First-principles data

V2Al (space group I4/mmm) by LDA → cell volume (Z = 2) 81.28 Å³
ordered Hg1.5Zn0.5SCl2 (space group P63mc, #186) by r²SCAN → volume of the unit cell 514.2 Å³, number of atoms in the cell 20
Al4Ge3O12 (space group C2/m, #12) by r²SCAN → unit-cell volume 367.1 Å³, number of atoms in the cell 38, volume per atom 9.660 Å³
AgCr5S8 (space group P21/m) by r²SCAN → volume of the unit cell (28 atoms) 511.0 Å³
CaPtGaSn (space group C2/m, #12) by r²SCAN → unit cell volume 333.6 Å³, number of atoms in the cell 16, volume per atom 20.85 Å³
PtGaAl4 (space group I41/amd, #141) by PET-OMat-S (machine-learned potential) → unit cell volume 430.7 Å³, number of formula units Z 4, volume per atom 17.94 Å³
Cs12CaHg11Sb12Se36 (space group Cm, #8) by HSE06 → volume of the unit cell (Z = 2) 5010 Å³, volume per atom 34.79 Å³
Ta2Ni (space group I4/mmm, #139) by revTPSS → unit cell volume (6 atoms) 91.33 Å³